Calculated properties

PBEsol predicts that SrCuSe2 (space group Cmcm) (-2.4% biaxial strain in the (001) plane) has a density of electronic states g(E) within roughly 0.2 eV on either side of the Fermi level of 0.136 states/eV per atom, a strain energy of 9.591 meV atom⁻¹ and an average in-plane stress (σxx + σyy)/2 (tensile > 0) of -2.595 GPa.
r2SCAN+U gives perovskite CrScO3 (T = 300 K) a lattice component of thermal conductivity (κl) of 5.9 W m-1 K-1, a lattice thermal conductivity without isotope scattering of 6.0 W m-1 K-1, a κph with boundary scattering for 100 nm grains of 4.4 W m-1 K-1, a lattice thermal diffusivity (D_lat) of 1.9 mm²/s, a constant-volume heat capacity of 3.06 MJ/(m³ K) and a specific-heat-weighted anharmonic phonon linewidth in percent of frequency of 2.2.
r2SCAN+U gives trigonal NpPtCoO6 (space group P-31c) an abs(CQ) for O of 6.85 MHz and a highest pure quadrupole resonance frequency of oxygen of 1.88 MHz.
r2SCAN gives orthorhombic CuSc2Si3 (space group Fmmm) a mean Sc Bader volume of 11.4 Å3, a mean Cu Bader volume of 16.9 Å3 and a mean Si Bader volume of 19.6 Å3.
r2SCAN gives tetragonal Pt12Si5 (space group I4/m) a lightness (L*) of 78 and an a* of 0.00.
r2SCAN with HSE06 band edges gives a Zn vacancy defect in trigonal ordered Rb0.5Na0.5ZnP (space group P-3m1) a number of unpaired electrons in the -1 charge state of 1 and a number of unpaired electrons in the -2 charge state of 0.00.
r2SCAN gives hexagonal MoCoN2 (space group P6_3mc) a lowest q = 0 optical phonon frequency ν_opt (minus sign if imaginary) of 40.21 1/cm.
r2SCAN gives orthorhombic IrRhV (space group Cmcm) a modulus of rigidity (G) of 133 GPa, a Young's modulus of 348 GPa, a Poisson ratio (ν) of 0.30, a theoretical density of 14.1 g/cm3, a hydrostatic bulk modulus of 295 GPa and a universal anisotropy of 0.58.
MACE-MPA-0 (machine-learned potential) gives monoclinic GaInS2Se (space group Cm) (under biaxial strain of +2.25% in the (001) plane) a lowest q = 0 optical phonon frequency ν_opt (minus sign if imaginary) of 26.76 1/cm.
BLYP gives pyrochlore Zr2La2O7 a calculated band gap of 4.08 eV.
r2SCAN predicts that tetragonal Pd8Ta (space group I4/mmm) has an E_form of -0.33 eV per atom.
HSE06 gives hexagonal NbBaO3 (space group P6_3/mmc) an optical permittivity ε_opt of 5.60, a refractive index of 2.37, a n_max − n_min of 0.537, a below-bandgap Fresnel reflectance of 0.165 and a clamped-ion polarisability of 10.5 Å³ per formula unit.